YSc2N3 [P-3m1, No. 164] / HSE / net magnetic moment μ: 0.00 μB per atom
BaSr3Mn4O12 [P-6m2] / r2SCAN+U / net magnetic moment μ: 0.00 μB per atom